Simulation summary

r2SCAN+rVV10 predicts that K2TiO3 [Cmc2_1, no. 36] has a ΔE_f of -2.65 eV per atom. Experimentally, K2TiO3 (Cmcm) has a formation enthalpy of -1610 kJ/mol, or -2.781 eV/atom.

PET-OMAD, anharmonic (SCPH), static frequency at 300 K, on a structure that the potential relaxed and DFT didn't predicts that Zr2Rh [P6222] (temperature: 300) has a static SCPH frequency of the lowest zone-center optical mode at 300 K using an MLIP of 39 cm-1.